According to r2SCAN+rVV10 and r2SCAN, C4H4Li2O6 (C2221) has a maximum longitudinal piezoelectric modulus e of 0.00 C m⁻², a maximum longitudinal piezoelectric strain coefficient of 1.1 pC/N, a maximum shear piezoelectric charge constant of 10.7 pC/N, a magnitude of d_h of 0.0 pC/N, a maximum longitudinal g coefficient of 30.9 mV m/N and a max. coupling kt² of 0.0 %.